DFT results

At the r2SCAN+D3(BJ) level, monoclinic VMg₂O₄ [C2/m] (remark: another spin order may be lower) shows a total magnetic moment of 1.00 μB/formula unit. At the r2SCAN+rVV10 level, YZrTe3 [P21/m] shows a total magnetic moment of 0.00 μB/formula unit. According to r2SCAN+rVV10, tetragonal TeO₂ (tellurium(IV) oxide) [P4₂/ncm] has a total magnetic moment of 0.00 μB/formula unit. At the r²SCAN level, tetragonal Be₂GeSiN₄ [I4̄] shows a total magnetic moment of 0.00 μB/formula unit. According to r²SCAN, tetragonal Ga₇CuSr₂ [P4̄m2] has a total magnetic moment of 0.00 μB/formula unit. At the PBEsol level, hexagonal Nb₂ZrN₂ [P6₃/mmc] shows a total magnetic moment of 0.00 μB/formula unit. According to r²SCAN, LaY [R3m] has a total magnetic moment of 0.15 μB/formula unit. According to LDA, trigonal TaVTiS₆ [P3m1] (remark: another spin order may be lower) has a total magnetic moment of 0.76 μB/formula unit. According to r²SCAN, KSb5O12 [R3m] has a total magnetic moment of 0.00 μB/formula unit. At the PBE level, ScMn4Al8 [I4/mmm] shows a total magnetic moment of 0.00 μB/formula unit. According to PBE+U, hexagonal MnK₃Rb₃O₄ [P6₃mc] has a total magnetic moment of 0.00 μB/formula unit. According to PBEsol, monoclinic Sn₂Ti₅S₁₂ [P2/m] has a total magnetic moment of 0.00 μB/formula unit. According to LDA, CaMnSn [P4/nmm] (remark: not the ground state) has a total magnetic moment of 3.79 μB/formula unit. At the r2SCAN+U+rVV10 level, wurtzite CoO [P63mc] shows a total magnetic moment of 0.00 μB/formula unit. According to r²SCAN, rhombohedral KLuSe₂O₈ [R3̄] has a total magnetic moment of 0.00 μB/formula unit. According to r2SCAN+D4, monoclinic SbBO₂F₂ [Cc] has a total magnetic moment of 0.00 μB/formula unit. At the r2SCAN+rVV10 level, orthorhombic InK₃Sb₂ [Ibam] shows a total magnetic moment of 0.00 μB/formula unit. At the MS2 level, Mg2Pd3In3 [R-3m] shows a total magnetic moment of 0.00 μB/formula unit. At the PBE level, Ni2In-type FeMnGe [P6₃/mmc] shows a total magnetic moment of 0.00 μB/formula unit. According to r2SCAN+U, monoclinic NbCrCaSrO₆ [Pc] has a total magnetic moment of 0.00 μB/formula unit. At the PBE+U level, hexagonal Fe₆Ca₂BaO₁₂ [P6̄] shows a total magnetic moment of 0.00 μB/formula unit. At the r²SCAN level, tetragonal Pd₉Mn₂Br [P4̄m2] (remark: the magnetic order is undecided) shows a total magnetic moment of 0.00 μB/formula unit. According to TM, tetragonal Pd₂PtCo [I4̄m2] (remark: another spin order may be lower) has a total magnetic moment of 2.86 μB/formula unit. According to r²SCAN, ScTi [P-6m2] has a total magnetic moment of 0.00 μB/formula unit. At the PBEsol level, PtNi3 [P2/m] shows a total magnetic moment of 2.06 μB/formula unit. At the r²SCAN level, orthorhombic Ni₉Co₁₂Te₄ [Pmm2] (remark: the magnetic order is undecided) shows a total magnetic moment of 27.07 μB/formula unit. At the r2SCAN+rVV10 level, triclinic Mo₃Te₅ [P1̄] (remark: the magnetic order is undecided) shows a total magnetic moment of 0.00 μB/formula unit. According to r2SCAN+rVV10, monoclinic Ca₂CN₂Te [C2/m] has a total magnetic moment of 0.00 μB/formula unit. At the r²SCAN level, MoRu7 [P-6m2] shows a total magnetic moment of 0.00 μB/formula unit. According to r²SCAN, rhombohedral CoThH₆ [R3̄m] has a total magnetic moment of 1.00 μB/formula unit. According to r²SCAN, SmTh2Al6 [P6/mmm] (remark: 4f moments left out) has a total magnetic moment of 0.00 μB/formula unit. At the WC level, tetragonal SnRuBa₂O₆ [P4/mmm] (remark: another spin order may be lower) shows a total magnetic moment of 2.06 μB/formula unit.